With HSE06, we obtain for C2P4O4S4F4 [P2/c, No. 13] a calculated energy band gap of 4.96 eV.
With r²SCAN+rVV10, we obtain for KIrP [P4/nmm] a calculated energy band gap of 0.00 eV.
Calculations on MnFe3Nb8O24 [P1, No. 1] with HSE06 yield a calculated energy band gap of 2.40 eV.
Calculations on K3SeO4H [P-43m] with SG4 yield a calculated energy band gap of 2.71 eV.
Calculations on hexagonal perovskite Ba5Ta4O15 (-0.8% uniaxial strain parallel to [1-100]) with r²SCAN50 yield a calculated energy band gap of 7.94 eV. When unstrained Ba5Ta4O15 (hexagonal layered perovskite, P-3m1) is measured, the optical gap is 3.97 eV (powder, 298 K, UV-vis diffuse reflectance).
Calculations on BaHfS3 [C2/m, No. 12] with HSE06 yield a calculated energy band gap of 1.12 eV.
Calculations on ordered In0.25Ga0.5Al0.25As [R3m, No. 160] with HSE06 yield a calculated energy band gap of 1.08 eV.
Calculations on CaZnAsI [R-3m, No. 166] with r²SCAN+D3(BJ) yield a calculated energy band gap of 1.06 eV.
Calculations on C13H9N3O [Cc, No. 9] with HSE06 yield a calculated energy band gap of 2.33 eV.
With HSE06, we obtain for Rb2TeO3 [C2/m, No. 12] a calculated energy band gap of 4.78 eV.
Calculations on Y7RhBr12 [R-3, No. 148] with r²SCAN+rVV10 yield a calculated energy band gap of 0.17 eV.
With HSE06, we obtain for RbYbSe2 [R-3m, No. 166] (remark: doubtful: two programs disagree under PBEsol; 4f levels left out) a calculated energy band gap of 2.85 eV.
With r2SCAN, we obtain for La2NpHfN4 [P2/m, No. 10] a calculated energy band gap of 0.00 eV.
Calculations on C32H20N4 [P-1, No. 2] with HSE06 yield a calculated energy band gap of 2.30 eV.
Calculations on C16H8N2 [P-1] (at 1 GPa) with DD-PBE0 yield a calculated energy band gap of 2.90 eV.
With HSE06, we obtain for SrGa2Sb2 [R-3m, No. 166] a calculated energy band gap of 0.00 eV.